| crystal | space group | case | method | result |
|---|---|---|---|---|
| monoclinic Sr6MgRu2O12 | C2/m, no. 12 | - | r2SCAN | E_hull 0.0 meV/atom; E_coh 5.36 eV per atom; volumetric mass density 5.43 g/cm^3 |
| monoclinic Pb(HF2)F3 | C2/c, no. 15 | - | r2SCAN+rVV10 | E_hull 63 meV/atom; E_coh 3.33 eV per atom; volumetric mass density 5.82 g/cm^3; DFT+SOC formation energy -1.880 eV per atom |
| tetragonal Sr2Pd4AlGe3 | P-4m2, no. 115 | - | r2SCAN | distance between the nearest palladium and germanium atoms 2.53 angstrom; distance between the nearest palladium and aluminum atoms 2.56 angstrom; distance between the nearest strontium and palladium atoms 3.33 angstrom |
| orthorhombic H2SO5 | Pbca, no. 61 | - | r2SCAN+rVV10 | effective mass of holes in the b direction 3.6 m_0; hole effective mass along a 6.6 m_0; m_h* (∥ c) 8.7 m_0 |
| cubic CaLaAuGa | F-43m, no. 216 | - | r2SCAN | absorption cross section per unit volume of a small sphere in water from 400 to 700 nm 28 μm²/μm³; absorption cross section per unit volume of a small sphere in water from 700 to 1350 nm 6.8 μm²/μm³ |
| TlOsO3 | R-3 | - | r2SCAN+rVV10 | m_h* (ab plane) 1.3 m_0; m_h* (∥ c) 9.1 m_0 |
| orthorhombic SrCo2Ga2 | Fddd, no. 70 | - | r2SCAN | maximum local spin magnetic moment μ_spin within a sphere 1.12 μ_B; avg. spin splitting (VBM − 1 eV to VBM) 0.061 eV; mean spin splitting ⟨ΔE_s⟩ of the empty bands (lowest 1 eV) 0.14 eV; largest transport spin polarization 51 %; stabilization energy of the best altermagnetic state over the best competing magnetic state 13 meV per magnetic atom |
| breithauptite (NiSb) | - | (0001) slab, top layer half a plane of Sb, then Ni | r2SCAN | work function Φ 4.87 eV |